Computed values

- CsBr3 (R-3m): HSE cell volume (hexagonal axes, Z = 3) 720.0 Å³, volume per atom 60.00 Å³
- MgHg2CdTe4 (I-42m): HSE unit-cell volume (16 atoms) 558.7 Å³
- SnCu2BeSeS3 (#1): HSE unit cell volume 154.6 Å³, number of formula units Z 1
- HgCsTe (#71): r²SCAN+rVV10 unit-cell volume 479.2 Å³, number of atoms in the cell 12
- Cs5TlSc2B4O12 (#164): r²SCAN unit-cell volume 381.8 Å³, number of formula units Z 1
- In6TeO12 (#148): r²SCAN+rVV10 volume of the conventional unit cell (hexagonal axes, 57 atoms) 695.4 Å³, volume per atom 12.20 Å³
- AgSrO2 (#123): GGA-PBEsol (remark: doubtful: it relaxed to a cell whose proportions differ from the given one's by over 8%) unit cell volume (4 atoms) 58.06 Å³
- Y2In2Al3GaO12 (R3): SevenNet-l3i5+D3(BJ) (machine-learned potential) unit cell volume (hexagonal axes, 60 atoms) 671.6 Å³
- RbZnP (P-6m2): DFT-LDA volume of the conventional unit cell (Z = 1) 72.94 Å³
- LuRb2CsI6 (#146): rev-vdW-DF2 volume of the unit cell (hexagonal axes) 1543 Å³, number of atoms in the cell 30
- CsO3Cl (#160): r²SCAN+D4 cell volume V (hexagonal axes) 288.1 Å³, number of formula units Z 3
- TaScN2 (#166): r²SCAN unit cell volume (hexagonal axes) 129.8 Å³, number of atoms in the cell 12